Simulation summary

| Compound | Space group | Functional | Result |
|---|---|---|---|
| α-CuAlCl₄ | - | r2SCAN shifted to the HSE06 gap | refractive index at long wavelengths 1.71; electronic permittivity 2.91; refractive index at 589 nm 1.73; birefringence at long wavelengths 0.007; birefringence at 589 nm 0.009; Abbe number 44 |
| LaBiSe3 | Cmcm | r2SCAN+rVV10 shifted to the HSE06 gap | refractive index at long wavelengths 3.37; electronic permittivity 11.3; refractive index at 589 nm 4.11; birefringence at long wavelengths 0.220; birefringence at 589 nm 0.367; onset of direct absorption at 1 per μm 1.64 eV |